Formula; Space group; Method; Remark; Result
CdFe2Te4; Pc; r²SCAN; -; "largest atomic moment 3.43 μB; magnetisation 0.00 T; lead of parallel spins over the best other order -398 meV per magnetic atom"
In2CrO3; P63/mcm; r2SCAN+U; -; "largest atomic moment 2.49 μB; magnetisation 0.28 T; size of the spin polarisation at Fermi level 59 %; lead of parallel spins over the best other order 31 meV per magnetic atom"
Li6CuV2O6F3; P-1; r2SCAN+U; the magnetic order is undecided; "largest atomic moment 1.13 μB; magnetisation 0.15 T"
TiMnNi4Cu3Al5; R3m; r²SCAN; the magnetic order is undecided; "largest atomic moment 3.69 μB; magnetisation 0.24 T; size of the spin polarisation at Fermi level 5 %; lead of parallel spins over the best other order 4 meV per magnetic atom"
MgNi2F6; P4_2/mnm; r2SCAN+U; -; "largest atomic moment 1.75 μB; magnetisation 0.00 T; lead of parallel spins over the best other order -8 meV per magnetic atom"
NiCO3·5H2O; P-1; r2SCAN+rVV10; -; "largest atomic moment 1.69 μB; magnetisation 0.00 T; lead of parallel spins over the best other order -1 meV per magnetic atom"
Mn3CAs; P-4m2; r²SCAN; -; "largest atomic moment 3.31 μB; magnetisation 0.00 T; size of the spin polarisation at Fermi level 0.00 %; lead of parallel spins over the best other order -177 meV per magnetic atom"
Ni3V2O6; P-1; r2SCAN+U; -; "largest atomic moment 1.66 μB; magnetisation 0.00 T; lead of parallel spins over the best other order -15 meV per magnetic atom"